First-principles data

compound & space group & system & method & remark & result & measured \\
\hline
Sr-In-Sn compound Sr2InSn & P2_1/m & - & r2SCAN & - & main component V_zz of the EFG tensor at In 4.97 ×10²¹ V/m²; electric field gradient asymmetry η at the indium nucleus 0.24; magnitude of the In quadrupole coupling constant 92.8 MHz; In NQR frequency ν_NQR (highest line) 15.4 MHz; main component V_zz of the EFG tensor at Sn 4.24 ×10²¹ V/m²; electric field gradient asymmetry η at the tin nucleus 0.39 & - \\
NaBS2O8 & P2/c & point defect v(Na) & HSE06 & further charges may be stable & (0/1-) thermodynamic transition level above the valence band edge 0.83 eV; (0/1-) thermodynamic transition level below the conduction band edge 7.42 eV & - \\
TiP4O12 & C2/c & - & r2SCAN & - & average QTAIM charge of Ti 2.48 e; average QTAIM charge of P 3.87 e; average QTAIM charge of O -1.50 e & - \\
PbFI & - & nanosheet, -1% uniaxial strain in its plane, at right angles to a shortest lattice vector & PBEsol & - & total energy per atom referenced to zero strain 0.513 meV atom⁻¹; 2D uniaxial stress σ (positive in tension) -0.462 N/m & - \\
Ta-Co compound Ta2Co3 & Fdd2 & - & r2SCAN & - & magnetization M 0.00 μ_B/atom & - \\
CsSrTiBr6 & P1 & - & r2SCAN+U+rVV10 & - & electron effective mass 11.00 m₀ & - \\
Hg3S2Se & I-4m2 & - & PBEsol+D3 & - & calculated energy band gap 0.00 eV & - \\
Sr-Y-Ag compound Sr3YAg4 & P4/mmm & - & r2SCAN & - & elastic shear modulus 17.0 GPa; Young's modulus E 44.2 GPa; Poisson's coefficient ν 0.30; volumetric mass density 5.80 g cm⁻³; bulk modulus (K) 37.4 GPa; elastic anisotropy (universal index) 0.04 & - \\
HfZr2Al12C12 & P-31m & start: HSE06 & GW (G₀W₀@HSE06) & - & calculated energy band gap 0.62 eV & - \\
Y2Cu2Al & Immm & - & r2SCAN & - & Y 4d partial density of states at the Fermi level per eV per Y atom 1.08; Cu 3d partial density of states at the Fermi level per eV per Cu atom 0.090; Al 3p partial density of states at the Fermi level per eV per Al atom 0.47 & - \\
Rb2LiVS4 & Fddd & - & r2SCAN+rVV10 shifted to the HSE06 gap & - & calculated onset–gap separation (E_onset − E_gap) 0.16 eV; direct absorption edge (α = 10 μm⁻¹) 3.19 eV; direct optical absorption coefficient α at λ = 589 nm 0.00 per μm; maximum theoretical PV efficiency for a 0.5-micrometer-thick absorber (direct absorption only) 8.6 % & - \\
Fe2Al9 & P21/c & - & PBEsol & - & cell volume per atom 15.0 Å³ per atom & - \\
Zr5Mn4In & P4/mmm & - & r2SCAN & - & volume-normalised absorption cross-section of a small spherical particle in water over 400–700 nm 17 μm²/μm³; volume-normalised absorption cross-section of a small spherical particle in water over 700–1350 nm 5.3 μm²/μm³ & - \\
cesium potassium ruthenium oxide (Cs2K2RuO4) & C2/m & - & r2SCAN & - & magnitude of the K quadrupole coupling constant 5.86 MHz; K NQR frequency ν_NQR (highest line) 3.08 MHz; main component V_zz of the EFG tensor at Ru 0.95 ×10²¹ V/m²; electric field gradient asymmetry η at the ruthenium nucleus 0.99; magnitude of the Ru quadrupole coupling constant 10.6 MHz; Ru NQR frequency ν_NQR (highest line) 2.80 MHz & - \\
Ca12Ag6Ga & Im-3 & - & r2SCAN & - & ħω_p (intraband, unscreened) 2.26 eV; lowest plasmon excitation energy 9.37 eV; plasmonic figure of merit −ε′/ε″ at 633 nm 0.78; solar absorptance at zero transmittance 33 %; visible light transmittance of a 10 nm film 42 %; absorptive part ε_2 of the interband dielectric function averaged from 800 to 2500 nm 39 & - \\
InSb2Te4 & R-3m & neutral point defect v(Sb), Sb-rich & r2SCAN+rVV10 & - & formation enthalpy 0.15 eV & - \\
barium strontium iron selenide (Ba3SrFe2Se9) & P3m1 & at 1.5 GPa & r2SCAN & not the ground state & a 6.766 Å; c-axis length 10.78 Å; volumetric mass density 5.135 g cm⁻³; average nearest-neighbour interatomic distance 2.660 Å; shortest bond length from Ba to its first coordination sphere 3.283 Å; longest Ba–X distance (X = first-shell neighbor) 3.668 Å & - \\
Sr-La-Ga compound SrLaGa & Cmcm & - & r2SCAN & - & ratio of bulk to shear moduli (K/G) 1.46; longitudinal elastic wave velocity (v_l) 3.17 km s⁻¹; shear wave velocity 1.90 km s⁻¹; v_m 2.10 km s⁻¹; Debye characteristic temperature 187 K; minimum lattice thermal conductivity 0.35 W/m·K & - \\
calcium oxide (CaO) & P6_3/mmc & at 300 K & r2SCAN & - & single-grain lattice thermal conductivity κ_l (a axis, 100 nm grain) 16 W/m·K; κ_L along b in a single 100 nm grain 16 W/m·K; c-axis κ_ph within one 100 nm crystallite 35 W/m·K & - \\
Co-Ni compound CoNi5 & P4/mmm & (101)-oriented surface, 4.8 Å film & HSE06 & doubtful: it includes the strain energy of another functional's geometry & surface energy σ 1.62 J m⁻² & - \\
Ti2WRu & Fm-3m & - & PBEsol & - & Debye temperature derived from elastic moduli 346.0 K & - \\
Mg2Pb & Fm-3m & at 300 K & r2SCAN & - & cubic anharmonic force as a percentage of the harmonic force at classical thermal displacements 24; four-phonon scattering as a percentage of all scattering of heat-carrying phonons 13; percentage of lattice thermal conductivity from wave-like tunnelling 2 & - \\
yttrium silver tin sulfide (Y2Ag3SnS6) & C2/m & - & r2SCAN & - & average QTAIM charge of Ag 0.50 e; average QTAIM charge of Y 2.02 e; average QTAIM charge of Sn 1.30 e; average QTAIM charge of S -1.14 e & - \\
γ-CuI & - & - & BEEF-vdW & - & shear modulus of a randomly oriented polycrystal 13.2 GPa; E_iso 34.9 GPa; polycrystalline Poisson's ratio ν 0.321; elastic tensor component C11 42.6 GPa; elastic tensor component C12 27.5 GPa; elastic tensor component C13 27.5 GPa & C11 45.1 GPa (sphalerite), C12 30.7 GPa (sphalerite) \\
neodymium titanium telluride (NdTiTe3) & Cmcm & - & r2SCAN+rVV10 & - & cell volume per atom 28.7 Å³ per atom & - \\
YAlTeO6 & P-31c & Cr on Te's site & r2SCAN with HSE06 band edges & further charges may be stable & (1+/0) thermodynamic transition level above the valence band edge 1.29 eV; (1+/0) thermodynamic transition level below the conduction band edge 4.35 eV; (0/1-) thermodynamic transition level above the valence band edge 2.42 eV; (0/1-) thermodynamic transition level below the conduction band edge 3.21 eV; (1-/2-) thermodynamic transition level above the valence band edge 3.21 eV; (1-/2-) thermodynamic transition level below the conduction band edge 2.42 eV & - \\
yttrium oxide (YO2) & P-1 & - & r2SCAN & - & E_form -3.16 eV atom⁻¹ & - \\
NaIn3As2Se2 & P-4m2 & - & HSE06 & - & calculated minimum vertical band gap 1.114 eV & - \\
Ho on AlP(001) & - & - & r2SCAN with HSE06 band edges & this method failed a lab check: a barrier's change between two contacts on one III–V crystal; this method failed a lab check: a barrier's change between two nitrides or other such compounds on Si or Ge; 4f levels left out & φ_Bn 0.27 eV; φ_Bp 1.99 eV & - \\
tantalum niobium boride (TaNb2B4) & Immm & - & r2SCAN & - & volumetric mass density 9.35 g cm⁻³; energy relative to the most stable decomposition products 15 meV atom⁻¹; cohesive energy E_c 7.34 eV atom⁻¹; density of states at the Fermi level 0.27 per eV per atom & - \\
cadmium bismuth sulfide (CdBi2S4) & R-3m & +1.5% uniaxial strain along [1-100], other dimensions held & rev-vdW-DF2 & - & electron effective mass 0.21 m₀ & - \\
Mg-Co-Ga compound MgCo2Ga & P4/mmm & - & r2SCAN & - & reflectivity for light of wavelength 450 nm 50 %; reflectivity for light of wavelength 550 nm 54 %; reflectivity for light of wavelength 633 nm 57 %; reflectivity for light of wavelength 650 nm 57 % & - \\